Compound	Space group	Case	Method	Remark	Result
YZnPO	P4/nmm	-	PBEsol	-	computed band gap 1.21 eV
Sr4HfO6	R-3c	-	r²SCAN	-	nearest neighbours (Hf–O) 2.10 Å; nearest neighbours (Sr–O) 2.48 Å
MgAg8Sn2	P-1	neutral Ag vacancy (site 1 of 4), 33-atom cell, from the pure elements	PBEsol	-	formation energy 0.61 eV
VScC2	P63/mmc	-	r²SCAN	-	field gradient Vzz (Sc) -0.34 ×10²¹ V/m²; field gradient's asymmetry (Sc) 0.00; quadrupole coupling size (Sc) 1.81 MHz; highest NQR line (Sc) 0.388 MHz; field gradient Vzz (V) -4.89 ×10²¹ V/m²; field gradient's asymmetry (V) 0.00
Nb5Si3 on AlP(001)	-	-	r²SCAN	-	interface energy 1.44 J/m²
Mg2GeO4	Fd-3m	at 600 K	r²SCAN	-	median free path (heat carriers) 39 nm; median speed (heat carriers) 4.7 km/s; median lifetime (heat carriers) 7.5 ps
CuBi3O6	P2/m	-	r2SCAN+U+rVV10	-	magnetic moment 0.00 μB per atom
CoNi2AgF8	Cmmm	-	r2SCAN+U	-	formation energy -2.05 eV per atom
VTi4Te8	R-3m	-	r2SCAN+rVV10	-	magnetic moment 0.07 μB per atom
TaMoN on c-BN(001)	-	-	r²SCAN	-	interface energy 3.03 J/m²
Sn3Si6C	Imm2	+1% (001) biaxial strain	PBEsol	without LO-TO splitting	highest zone-center phonon 476 cm⁻¹
C26H30N12O8	P-1	-	r2SCAN+rVV10	-	electrons per atom (filled shells, N 2p) 3.7; band centre from the valence band top (filled shells, N 2p) -4.41 eV
Ga2Cu4Sc3	P-3m1	-	r²SCAN	-	plasma frequency 3.51 eV; rms Fermi velocity 4.67 ×10⁵ m/s; resistivity times mean free path 19.3 ×10⁻¹⁶ Ω m²; lowest plasma frequency 3.37 eV; highest plasma frequency 3.76 eV; resistivity times mean free path along best axis 18.2 ×10⁻¹⁶ Ω m²
GaTi2	P63/mmc	(11-20) face	r²SCAN	-	surface energy 1.96 J/m²
CuLi2Si2	I41/amd	-	r²SCAN	-	magnetic moment 0.00 μB per atom
IrNiSi4	R-3m	+0.8% uniaxial strain along [0001]	r²SCAN	-	density of states within about 0.2 eV of the Fermi level 0.184 states/eV per atom
Ru2ZnSr3O9	P-3m1	-	r²SCAN	-	gap slope with pressure -3.9 meV/GPa; computed gap slope with log volume 0.63 eV; computed least direct gap slope with log volume 0.51 eV; log moment slope with log volume 0.36; hydrostatic bulk modulus 162 GPa
ordered MgSn0.5Si0.5P2	I-4	-	r²SCAN	-	mean phonon frequency (Mg) 246 cm-1; mean phonon frequency (Sn) 136 cm-1; mean phonon frequency (Si) 348 cm-1; mean phonon frequency (P) 283 cm-1
corundum (aluminum oxide)	-	boron on the aluminum site (BAl), in the growth limit that most favours this defect	r2SCAN with HSE06 band edges	-	formation energy with Fermi level at valence band top (charge 0) 2.17 eV; formation energy with Fermi level at valence band top (charge -1) 9.20 eV; formation energy with Fermi level at valence band top (charge -2) 16.37 eV
Au2PdMg3	P4/mmm	-	r²SCAN	-	unscreened plasma energy of free electrons 7.89 eV; least unscreened plasma energy over polarisations 7.41 eV; plasmonic quality −ε1/ε2 at 633 nm 1.5; sunlight absorbed by an opaque piece 17 %; daylight through a 10 nm film 28 %; width of hyperbolic range 0.00 eV
NaCaMgSbTe	P3m1	-	r²SCAN	-	formation energy -1.10 eV per atom
Fe4TiSc	F-43m	-	HSE12s	doubtful	density of states within about 0.2 eV of the Fermi level 0.223 states/eV per atom; spin polarisation near the Fermi level 1.09 %; largest spin moment on one atom 2.886 μB
CoCaRbCl5	C2/c	-	r2SCAN+U+rVV10	-	energy above hull 41 meV/atom; density 2.57 g/cm³
C14H20O3	P-1	-	r2SCAN+rVV10 shifted to the HSE06 gap	-	refractive index at 589 nm (at 35° from a) 1.62; refractive index at 589 nm (at 38° from c) 1.63; refractive index at 589 nm (at 49° from b) 1.69
Al12Re	Im-3	-	r²SCAN	-	interband ε2 (3 eV) 24; interband ε2 (5 eV) 7.3
Mg8NiCu2	C2/m	-	r²SCAN	-	states at the Fermi level 0.36 per eV per atom
YSi on SiGe(100)	-	-	r2SCAN with HSE06 band edges	-	electron barrier 0.55 eV; hole barrier 0.48 eV
Al2Ge2O7	C2/c	free carriers (electrons)	r2SCAN+SOC	-	Seebeck coefficient at 600 K (doping 1e+18 per cm³) -468 μV/K; Seebeck coefficient at 600 K (doping 1e+19 per cm³) -273 μV/K; Seebeck coefficient at 600 K (doping 1e+20 per cm³) -106 μV/K
Co3MoN4	Pmn21	(110) surface	r²SCAN	-	surface energy 1.23 J/m²
ordered Mg0.25Cd0.75Te	Amm2	-	HSE06+SOC	-	undoped Seebeck coefficient (900 K) -592 μV/K
InCu2Mg	Fm-3m	-	r²SCAN	-	electrons per atom (filled shells, Cu 3d) 9.8; band centre from the Fermi level (filled shells, Cu 3d) -3.51 eV; electrons per atom (filled shells, In 5s) 1.4; band centre from the Fermi level (filled shells, In 5s) -6.52 eV; electrons per atom (filled shells, In 5p) 3.3; band centre from the Fermi level (filled shells, In 5p) -3.36 eV
SrZrGe2O7	P21/c	-	HSE06	-	computed least direct gap 5.76 eV